DFT results

1. Cs2PbCe2Se6 in C2/m: r2SCAN+rVV10 shifted to the HSE06 gap calculated onset above band gap 0.20 eV, onset of direct absorption at 10 per μm 2.22 eV, direct absorption at 589 nm 2.5 per μm, efficiency of an ideal solar cell 0.5 μm thick by direct absorption 22.3 %
2. K0.5Ag0.5TaO3/AgSbO3 on LSAT(001): a dielectric-dependent hybrid+SOC hole barrier from the first layer into the second -0.245 eV, calculated first layer's gap 3.32 eV, calculated second layer's gap 1.09 eV
3. Li2CdSnBr6 in R3: r2SCAN elastic constant C13 18.14 GPa, elastic constant C33 38.76 GPa, elastic constant C44 10.71 GPa, Poisson's ratio (Hill average) 0.329, longitudinal speed of sound in a polycrystal 2.991 km/s, transverse speed of sound in a polycrystal 1.510 km/s
4. MgHgSe2 in R3m, holes: r2SCAN+SOC (remark: The undoped crystal's own electrons and holes change the coefficient by 10 μV/K or more up to 10¹⁸ per cm³ at 600 K and up to 10¹⁹ at 900 K, and the second set's often at heavier doping and lower temperature too. Those values, of which some even have their sign reversed, hang on the gap, and on giving electrons and holes the same relaxation time. r2SCAN usually makes a gap too narrow. HSE06 gives these bands a gap of 1.00 eV) Seebeck coefficient at 300 K (doping 1e+18 per cm³) 464 μV/K, Seebeck coefficient at 300 K (doping 1e+19 per cm³) 278 μV/K, Seebeck coefficient at 300 K (doping 1e+20 per cm³) 139 μV/K, Seebeck coefficient at 300 K (doping 1e+21 per cm³) 47 μV/K
5. Hf2Pd2Cu2InGa in P-4m2: r2SCAN formation energy -0.49 eV/atom
6. LiLu2NbO6 in P2_1/c, +0.8% (010) biaxial strain: PBEsol (remark: doubtful) hole mass (harmonic mean over directions) 2.213 m_e
7. SrNi2P2 in I4/mmm: r2SCAN interband ε2 (0.5 eV) 52, interband ε2 (0.75 eV) 32, interband ε2 (1 eV) 19, interband ε2 (1.25 eV) 10, interband ε2 (1.5 eV) 9.0, interband ε2 (2 eV) 4.5
8. Sr2NiWO6 in I4/m: HSEsol magnetic moment 0.20 μB/atom
9. La4CoSn2 in P2_1/m: r2SCAN mean Bader basin volume (La) 27.5 Å³, mean Bader basin volume (Co) 21.6 Å³, mean Bader basin volume (Sn) 43.4 Å³
10. CrNbSe5 in P21/m: r2SCAN+rVV10 elastic constant (C44) 23.0 GPa, elastic constant (C55) 16.9 GPa, elastic constant (C66) 26.8 GPa, elastic constant (C15) -9.9 GPa, elastic constant (C25) -0.5 GPa, elastic constant (C35) -6.8 GPa
11. AlCr4Se8 in F-43m: r2SCAN mean on site force constant (Al) 150 N/m, mean on site force constant (Cr) 136 N/m, mean on site force constant (Se) 120 N/m
12. corundum vanadium(III) oxide in R-3c, (10-10) plane strained biaxially by -3%, remaining dimensions unchanged: r2SCAN (remark: doubtful; without LO-TO splitting) highest zone-center phonon 638 cm-1
13. AgBS2 in R3c, missing Ag atom, in the growth regime where the defect forms most readily: r2SCAN with HSE06 band edges (remark: further charges may be stable) formation energy with Fermi level in mid gap -0.02 eV
14. Zr4CN in I4_1md: r2SCAN volume 16.7 Å³/atom
15. MgCd5Te6 in C222, applied [010]–[001] shear of +4.5%: r2SCAN+D3(BJ) energy relative to the unstrained cell 4.262 meV/atom, shear stress 0.885 GPa
16. Sr3Nb2As4 in Pmc2_1: r2SCAN density 5.16 g/cm³, energy above competing phases 91 meV/atom, cohesive energy 4.32 eV/atom, states at Fermi level 0.56 per eV per atom